First-principles data

DFT-r2SCAN gives a nitrogen atom occupying an oxygen lattice site in Ba₂Ag₂O₃ (barium silver oxide) (C2/m) a Huang–Rhys parameter S of the defect center of 10.1.